Computed values

With r2SCAN meta-GGA, we obtain for AcGaIrO6 [P312] a net magnetic moment of 0.00 μB per formula unit. With BLYP, we obtain for Fe2SeTe [P-6m2] (remark: another spin order may be lower) a magnetic moment of 3.11 μB per formula unit. Calculations on CuLaNi4 [P-6m2] with SCAN yield a net magnetic moment per formula unit of 0.99 μB. With DFT (PBE), we obtain for Cs4S [Pm-3m] a magnetic moment per formula unit of 0.00 μB. With vdW-DF2, we obtain for Co7PtPd6 [P4/mmm] (remark: another spin order may be lower) a net moment of 15.34 μB per formula unit. Calculations on rock-salt CoO [Fm-3m] with DFT-LDA (remark: not the ground state) yield a net magnetic moment per formula unit of 2.53 μB. Calculations on Mn3S4 [Fd-3m] with PW91 yield a net moment of 2.97 μB/formula unit. Calculations on O7Sr2Ta2 [Cmcm] with r2SCAN meta-GGA yield a magnetic moment of 0.00 μB/formula unit. With SCAN, we obtain for O3S [P212121] a total magnetic moment per formula unit of 0.00 μB. Calculations on Fe3S4 [P-1] with r2SCAN meta-GGA yield a magnetic moment of 3.74 μB/formula unit. With PBEsol0, we obtain for FeO3Sc [R32] a total magnetic moment of 0.00 μB per formula unit. Calculations on Nb2NiTe6 [C2/m] with r²SCAN+rVV10 yield a magnetic moment per formula unit of 0.00 μB.